Calculated properties

r²SCAN run on BaIrGa₃ (space group Imma) finished: net moment = 0.00 μB/formula unit
r2SCAN+rVV10 run on Sn₂ClF₃ (space group P2₁3) finished: net moment = 0.00 μB/formula unit
r2SCAN-L run on Hf2Mn3Ge4 (space group Fmmm) finished: net moment = 5.24 μB/formula unit
mTASK run on Nd2CN2O2 (space group P-3m1) (remark: other calculations of this phase find no net moment) finished: net moment = 6.00 μB/formula unit
r2SCAN+rVV10 run on SrAgAuSnS₄ (space group I-4) finished: net moment = 0.00 μB/formula unit
r2SCAN+rVV10 run on ScCrBr₆ (space group P-31c) finished: net moment = 0.00 μB/formula unit
r²SCAN run on D019 MoRh3 (space group P63/mmc) finished: net moment = 0.00 μB/formula unit
LDA run on Co₂CrSi Heusler alloy finished: net moment = 3.97 μB/formula unit
r²SCAN run on Fe5ZnB2 (space group I4/mcm) finished: net moment = 11.70 μB/formula unit
r²SCAN run on MgMo2S4 (space group P-1) finished: net moment = 0.00 μB/formula unit
r²SCAN run on Sc₈C₃N (space group R-3m) finished: net moment = 0.00 μB/formula unit
HSE06 run on GdWO₄ (space group Cmmm) (remark: another spin order may be lower) finished: net moment = 8.00 μB/formula unit
r²SCAN run on Sr₂OsO₅ (space group C2/m) finished: net moment = 0.00 μB/formula unit
AM05 run on Mn₃B₂ (space group P4/mbm) finished: net moment = 3.61 μB/formula unit
PBEsol run on Fe3Si (space group Fm-3m) finished: net moment = 4.96 μB/formula unit
r2SCAN+rVV10 run on SrRhGa (space group P4/nmm) finished: net moment = 0.00 μB/formula unit
r2SCAN+rVV10 run on ZnTe (space group P6₄22) finished: net moment = 0.00 μB/formula unit
PBEsol run on LaPt₂O₄ (space group I4₁/a) finished: net moment = 0.00 μB/formula unit
PBE run on Fe₂CoNi (space group P4/mmm) finished: net moment = 7.77 μB/formula unit
HSE06 run on Cs3AgAu2Sb2 (space group C2/m) finished: net moment = 0.00 μB/formula unit
r²SCAN run on Cr2NiIn (space group C2/m) finished: net moment = 0.09 μB/formula unit
HSE06 run on PuB2C (space group R-3m) finished: net moment = 4.72 μB/formula unit
r²SCAN run on CaOsAsF (space group P4/nmm) finished: net moment = 0.00 μB/formula unit
r²SCAN run on Sm₂OSF₂ (space group P6₃/m) (remark: 4f moments left out) finished: net moment = 0.00 μB/formula unit
LDA run on Fe₃Co₃Si₂ (space group R3m) finished: net moment = 10.60 μB/formula unit
r²SCAN run on LiMgAlP2 (space group I-4) finished: net moment = 0.00 μB/formula unit
HSE06 run on BiCo2F9 (space group P321) (remark: another spin order may be lower) finished: net moment = 8.00 μB/formula unit
PBE run on Co₂IrAl (space group Immm) (remark: another spin order may be lower) finished: net moment = 3.56 μB/formula unit
r2SCAN+rVV10 run on CdSbAs (space group C2) finished: net moment = 0.00 μB/formula unit
r2SCAN+U run on CuPdO3 (space group P-1) finished: net moment = 0.00 μB/formula unit
r²SCAN run on Nb₂Co₂Pd (space group P4/mbm) finished: net moment = 0.00 μB/formula unit
PBE run on CrGa2O4 (space group Fd-3m) (remark: not the ground state) finished: net moment = 0.00 μB/formula unit